Formula	Space group	Theory	Result
Pb2AsP	Amm2, no. 38	PET-MAD-S 1.6 (machine-learned potential)	unit cell volume 633.2 Å³; number of formula units Z 6
Mg31BeSe31S	Cm, no. 8	HSEsol	unit cell volume 3260 Å³; number of formula units Z 2
Sb2WS6	Aea2, no. 41	PBEsol	unit cell volume 827.8 Å³; number of formula units Z 4
InGaPAs	Pmm2	PET-OMAD-S (machine-learned potential)	cell volume 191.8 Å³; number of formula units Z 2; volume per atom 23.97 Å³
VCr2	Fd-3m, no. 227	r2SCAN	unit cell volume 294.1 Å³; number of atoms in the cell 24
Cd4GeSiO8	P2/m, no. 10	r2SCAN	cell volume V 157.4 Å³; number of formula units Z 1
ZrZn3	P63/mmc	PBE	unit cell volume 132.2 Å³; number of formula units Z 2
Ba2NiSbO6	Fm-3m, no. 225	HSE12	conventional cell volume (40 atoms) 506.3 Å³